| formula | symmetry | theory | result |
|---|---|---|---|
| tetragonal Sr2RuFeO6 | P4/mmm | PBEsol | volume of the unit cell (Z = 1) 115.4 Å³ |
| tetragonal CuAgZnSiSe4 | I-4 | r2SCAN | unit-cell volume (16 atoms) 361.7 Å³ |
| monoclinic W2Mo2S3Te5 | Pm | PBE+D3(BJ) | volume of the conventional unit cell 263.9 Å³; number of atoms in the cell 12 |
| rhombohedral Ta2Mo3O14 | R-3m | r²SCAN+rVV10 | unit cell volume (hexagonal axes, 57 atoms) 848.2 Å³ |